First-principles data

[r2SCAN+rVV10] monolayer SnS on ZrN(100): unrelaxed W_sep = 0.991 J/m^2, interfacial separation d_int = 2.95 Å, work function Φ of the contact = 2.22 eV, shift of the vacuum level caused by the 2D overlayer = 1.12 eV